crystal	space group	theory	result	expt.
Sc4C2TeS	No. 187	r2SCAN meta-GGA	E above hull 7 meV per atom; cohesive energy (E_coh) 5.85 eV atom⁻¹; electronic DOS g(EF) 0.18 per eV per atom; bare linear specific-heat coefficient γb 3.36 mJ/(mol K²); crystal density 4.51 g cm⁻³; heat of formation with spin-orbit effects included -1.279 eV atom⁻¹	-
Hf5TiC5	No. 12	r2SCAN meta-GGA	E above hull 94 meV per atom; cohesive energy (E_coh) 7.72 eV atom⁻¹; electronic DOS g(EF) 0.29 per eV per atom; bare linear specific-heat coefficient γb 7.5 mJ/(mol K²); crystal density 11.46 g cm⁻³; heat of formation with spin-orbit effects included -0.939 eV atom⁻¹	-
ZrTiWSi6	No. 3	PBEsol+DMFT	electronic specific heat coefficient 5.571 mJ/(mol K²)	-
CaSnSe2	No. 123	r2SCAN+rVV10	E above hull 24 meV per atom; cohesive energy (E_coh) 4.15 eV atom⁻¹; electronic DOS g(EF) 0.002 per eV per atom; bare linear specific-heat coefficient γb 0.024 mJ/(mol K²); crystal density 4.98 g cm⁻³; heat of formation with spin-orbit effects included -1.377 eV atom⁻¹	-
Y5Mg4Zn	No. 123	r2SCAN meta-GGA	E above hull 5 meV per atom; cohesive energy (E_coh) 3.05 eV atom⁻¹; electronic DOS g(EF) 0.85 per eV per atom; bare linear specific-heat coefficient γb 20.1 mJ/(mol K²); crystal density 3.78 g cm⁻³	-
Li7V2O6F3	C2/m	harmonic phonons (r2SCAN+U, with PBEsol+U's Born charges)	ratio of upper to lower edge of the lowest phonon band gap (r2SCAN+U, 1 if no gap) 1; phonon zero-point energy EZP from r2SCAN with a Hubbard U correction 69.2 meV per atom; phonon entropy at 298 K calculated with r²SCAN+U 284 J/(mol K); harmonic lattice specific heat at T = 298 K at the r²SCAN+U level 342 J/(mol K); harmonic volumetric heat capacity at 298 K (r2SCAN+U) 3.76 MJ/(m³·K)	-
BaTiGe2O7	No. 5	r2SCAN meta-GGA	vibrational entropy at 50 K 15 J/(mol K); vibrational entropy at 100 K 55 J/(mol K); vibrational entropy at 200 K 142 J/(mol K); vibrational entropy at 298 K 217 J/(mol K); vibrational entropy at 600 K 378 J/(mol K); vibrational entropy at 1000 K 510 J/(mol K)	-
SrNiSi	No. 12	r2SCAN meta-GGA	E above hull 15 meV per atom; cohesive energy (E_coh) 4.24 eV atom⁻¹; electronic DOS g(EF) 0.55 per eV per atom; bare linear specific-heat coefficient γb 3.93 mJ/(mol K²); crystal density 4.38 g cm⁻³	-
Sc2S3	Fddd	r2SCAN meta-GGA	V(300 K) 21.61 Å3/atom; density at room temperature 2.86 g cm⁻³; static-lattice bulk modulus 62 GPa; bulk modulus at 0 K 60 GPa; bulk modulus at room temperature 59 GPa; heat capacity at constant pressure (T = 300 K) 113.0 J/(mol K)	density = 2.91 g/cm³ (orthorhombic, 298 K)
Gd4C2Br3	No. 62	r2SCAN meta-GGA	E above hull 0.0 meV per atom; cohesive energy (E_coh) 5.24 eV atom⁻¹; electronic DOS g(EF) 0.19 per eV per atom; bare linear specific-heat coefficient γb 4.05 mJ/(mol K²); crystal density 7.07 g cm⁻³	-
ZnNi5	No. 65	PBEsol+DMFT	electronic specific heat coefficient 64.62 mJ/(mol K²)	-
Y2Ru	I4/mmm	r2SCAN+rVV10	E above hull 1 meV per atom; cohesive energy (E_coh) 5.43 eV atom⁻¹; electronic DOS g(EF) 0.39 per eV per atom; bare linear specific-heat coefficient γb 2.73 mJ/(mol K²); crystal density 6.19 g cm⁻³	-
Nb4CuSi	P4/mcc	r2SCAN meta-GGA	E above hull 52 meV per atom; cohesive energy (E_coh) 6.00 eV atom⁻¹; electronic DOS g(EF) 0.85 per eV per atom; bare linear specific-heat coefficient γb 12.06 mJ/(mol K²); crystal density 7.93 g cm⁻³	-
Ba2ZrTiO6	No. 225	r2SCAN meta-GGA	V(300 K) 13.92 Å3/atom; density at room temperature 6.08 g cm⁻³; static-lattice bulk modulus 172 GPa; bulk modulus at 0 K 168 GPa; bulk modulus at room temperature 164 GPa; heat capacity at constant pressure (T = 300 K) 211 J/(mol K)	-
BaBr2·2H2O	No. 15	r2SCAN meta-GGA	constant-volume heat capacity at 50 K 57.6 J/(mol K); constant-volume heat capacity at 100 K 94.5 J/(mol K); constant-volume heat capacity at 200 K 128.7 J/(mol K); constant-volume heat capacity at 298 K 147.6 J/(mol K); constant-volume heat capacity at 600 K 171.9 J/(mol K); constant-volume heat capacity at 1000 K 187.2 J/(mol K)	-
Sr2Ag2Sn	No. 127	r2SCAN meta-GGA	E above hull 105 meV per atom; cohesive energy (E_coh) 2.91 eV atom⁻¹; electronic DOS g(EF) 0.41 per eV per atom; bare linear specific-heat coefficient γb 4.85 mJ/(mol K²); crystal density 5.95 g cm⁻³; heat of formation with spin-orbit effects included -0.391 eV atom⁻¹	-